First-principles data

Within HSE06, monoclinic LaAlTiO₅ (space group C2/c) ((001) plane strained biaxially by +3%) is found to have a longest distance from La to its first shell of neighbours of 2.642 Å and a strain normal to the (001) plane of -1.772 %.

orthorhombic Ba₄GaSn₃ (space group Pmm2) was studied in r²SCAN, where its shear modulus equals 18.1 GPa, its Young's modulus equals 44.9 GPa, its Poisson ratio equals 0.24, its density equals 5.18 g/cm³, its hydrostatic bulk modulus equals 29.2 GPa and its universal anisotropy index equals 0.50.

Within MS-B86bl, monoclinic Na₂YSbTe₄ (space group P2/m) is found to have a hole mass (harmonic mean over directions) of 0.330 m_e.

hexagonal WSi₂ was studied in HSE06, where its calculated band gap equals 0.4 eV. Experimentally, WSi2 (hexagonal, P6222) has a band gap of 0.4 eV (film, thermal gap from intrinsic region above 800 K, metastable phase, sheet resistivity vs temperature).